Simulation summary

Crystal	Case	Theory	Remark	(0/−) thermodynamic transition level above the valence band edge [eV]	(0/−) thermodynamic transition level below the conduction band edge [eV]
a-Ge–O (33.3 at.% Ge and 66.7 at.% O)	electrons trapped by the film itself, mean over sites	HSE06 hybrid DFT	this method failed its lab check; a learned potential made the glass; often metastable	5.59	-0.37